formula & space group & functional & (1/ρ)(dρ/dT) at 300 K [% per K] & resistivity ρ at T = 77 K [μΩ-cm] & 8 nm wire resistivity at 300 K along the best of three axes [μΩ-cm] & current-weighted electron mean free path at 300 K [nm] & Drude relaxation time at 300 K [fs] & electronic contribution to the thermal conductivity at 300 K (Wiedemann–Franz law) [W/m·K] \\
\hline
AuSn & Pnma & r2SCAN meta-GGA & 0.34 & 3.4 & 23 & 6.6 & 5.2 & 48 \\